Crystal	Space group	Theory	Result
monoclinic InGaTe3	C2/m, No. 12	SevenNet-0 (machine-learned potential)	cell volume (20 atoms) 687.5 Å³
orthorhombic NiMn2Se5	Cmcm, No. 63	r2SCAN+rVV10	unit cell volume 665.9 Å³; number of formula units Z 4; volume per atom 20.81 Å³
tetragonal HgPb4Se4Te	I4mm, No. 107	DFT-PBEsol	conventional cell volume (Z = 2) 568.6 Å³; volume per atom 28.43 Å³
tetragonal ordered Sc0.5Ga0.5N	P4/mmm, No. 123	DFT-PBE	volume of the unit cell (4 atoms) 43.12 Å³
hexagonal NaLuO2	P63/mmc, No. 194	PET-OMAD-S (machine-learned potential)	volume of the conventional unit cell 103.2 Å³; number of formula units Z 2
cubic Lu2PtGa	Fm-3m, No. 225	DFT-r2SCAN	cell volume V 326.7 Å³; number of atoms in the cell 16; volume per atom 20.42 Å³
orthorhombic LiEuPSe4	Ama2, No. 40	r2SCAN0	unit cell volume 737.2 Å³; number of formula units Z 4; volume per atom 26.33 Å³
CsVCl6	C2/m	DFT-PBEsol	volume of the unit cell 474.9 Å³; number of formula units Z 2
orthorhombic ordered CsRb0.5K0.5HfMoN4	Pca21, No. 29	DFT-HSE06	unit cell volume (64 atoms) 1278 Å³
orthorhombic CsKHgPb	Ama2, No. 40	DFT-r2SCAN	unit cell volume 697.1 Å³; number of atoms in the cell 16; volume per atom 43.57 Å³
tetragonal WMoO6	P4mm, No. 99	DFT (LDA)	unit cell volume 108.8 Å³; number of formula units Z 1; volume per atom 13.60 Å³
orthorhombic Ti3Fe5RuSi3	Imm2, No. 44	rev-vdW-DF2	unit cell volume 281.3 Å³; number of formula units Z 2
monoclinic GeSi8C	Cm, No. 8	DFT-PBEsol	unit cell volume 365.8 Å³; number of atoms in the cell 20; volume per atom 18.29 Å³
KMnO4	I-42m	DFT-r2SCAN	cell volume V (12 atoms) 211.7 Å³
tetragonal Hg4ZnAs2Br4	I-4, No. 82	r2SCAN+rVV10	volume of the unit cell 720.5 Å³; number of formula units Z 2
orthorhombic B5N2P3	Imm2, No. 44	DFT-PBE	unit cell volume 185.5 Å³; number of atoms in the cell 20
Cs4H2ClF	Imma	r2SCAN+rVV10	unit cell volume 1043 Å³; number of atoms in the cell 32
monoclinic Si7C	Cm, No. 8	DFT-PBEsol	unit-cell volume (16 atoms) 275.1 Å³
monoclinic lead(II) oxide	C2/c, No. 15	DFT-HSE06	unit cell volume (64 atoms) 1432 Å³; volume per atom 22.37 Å³
monoclinic Cs2PtIrO4	C2/m, No. 12	DFT-r2SCAN	cell volume (16 atoms) 349.1 Å³; volume per atom 21.82 Å³
triclinic Ag23InBAs7S32	P1, No. 1	r2SCANh	unit cell volume (64 atoms) 1421 Å³
orthorhombic GeSi2O6	C222, No. 21	PET-OMat-S+D3(BJ) (machine-learned potential)	unit cell volume 264.4 Å³; number of formula units Z 2
LiNbO3-type ZnTiO3	R3c	rigid-ion Morse (force field)	volume of the unit cell (hexagonal axes) 303.4 Å³; number of formula units Z 6; volume per atom 10.11 Å³
orthorhombic TiNb2Si6	C222, No. 21	SG4	unit cell volume 254.7 Å³; number of atoms in the cell 18
tetragonal Sr2SeH2	I4/mmm, No. 139	MS2	cell volume V (Z = 2) 202.6 Å³
rhombohedral ordered Ba0.5Sr0.5SeO4	R-3, No. 148	MS-PBEl	unit cell volume (hexagonal axes) 606.9 Å³; number of atoms in the cell 36
In4GaAs4Sb	Imm2	DFT-r2SCAN	unit-cell volume 571.6 Å³; number of formula units Z 2
W3Mo3Ru2	P-4m2	DFT-PBEsol	cell volume 120.6 Å³; number of atoms in the cell 8
trigonal TiNbV2N4	P3m1, No. 156	optB88-vdW	unit cell volume 88.81 Å³; number of atoms in the cell 8
trigonal Ta3Nb2CrN6	P3, No. 143	SevenNet-0 (machine-learned potential)	volume of the unit cell (12 atoms) 136.6 Å³
rhombohedral NaLaTe2	R-3m, No. 166	TM	cell volume V (hexagonal axes) 401.0 Å³; number of atoms in the cell 12
monoclinic MnVO4	Cc, No. 9	r2SCAN+U	unit cell volume 252.5 Å³; number of atoms in the cell 24; volume per atom 10.52 Å³